Computed values

At the DFT-PBEsol level, LiZr3C2 (P63/mmc) shows a unit cell volume of 201.8 Å³ and a number of formula units Z of 2. According to DFT-r2SCAN, La10Si17 (Imm2, No. 44) has a unit cell volume of 1259 Å³, a number of formula units Z of 2 and a volume per atom of 23.32 Å³.